Simulation summary

crystal; symmetry; method; result
Li6MgCl8; Fm-3m; DFT-LDA; "conventional cell volume (Z = 4) 996.6 Å³; volume per atom 16.61 Å³"
AuPt; Pmmn; r2SCAN meta-GGA; volume of the unit cell (Z = 2) 65.67 Å³
tetragonal PdCuAl₂; P4/mmm; r2SCAN meta-GGA; cell volume (Z = 1) 54.20 Å³
monoclinic Th(SeO₃)(SeO₄); P2₁/c; r2SCAN meta-GGA; "conventional cell volume 598.4 Å³; number of atoms in the cell 40"
orthorhombic NbSe₃; Immm; r²SCAN+rVV10; volume of the conventional unit cell (16 atoms) 360.2 Å³
orthorhombic Pt₂PdB; Imma; PET-MAD-S 1.6 (machine-learned potential); volume of the conventional unit cell (16 atoms) 216.5 Å³
hexagonal ScInS₂; P6₃/mmc; HSE06 hybrid DFT; "unit cell volume (Z = 2) 180.8 Å³; volume per atom 22.60 Å³"
monoclinic Ta₄GeP₃; C2; OFR2; "conventional cell volume 257.0 Å³; number of formula units Z 2"
LiPuO4; P21/c; r²SCAN+U; "unit cell volume 155.0 Å³; number of atoms in the cell 12; volume per atom 12.92 Å³"
triclinic AgAu₃Al₄S₂Te₆; P1; PET-OMAD-S+D3(BJ) (machine-learned potential); unit-cell volume (16 atoms) 406.3 Å³
monoclinic In₂Si₂O₇; C2/m; SOGGA; "unit cell volume (22 atoms) 264.1 Å³; volume per atom 12.00 Å³"
tetragonal Ba₄Bi₂O; I4mm; HSE06 hybrid DFT; volume of the unit cell (14 atoms) 527.7 Å³
monoclinic Ag₂In₂GeO₆; C2/m; r2SCAN meta-GGA; unit cell volume (22 atoms) 321.4 Å³
LaFe5O12; P-31m; r2SCAN meta-GGA; "unit cell volume 188.3 Å³; number of formula units Z 1"
Ca8N2P2TeSe; Amm2; MACE-MPA-0 (machine-learned potential); "unit cell volume 662.4 Å³; number of formula units Z 2"
PdRuMoO6; P1; r2SCAN meta-GGA; "unit cell volume 828.7 Å³; number of formula units Z 8"